Calculated properties

Formula	System	Method	Remark	Average DOS within approximately ±0.2 eV of the Fermi level [states/eV per atom]
cubic ReO3	+2.4% biaxial strain in the (001) plane	DFT-PBE	doubtful	0.231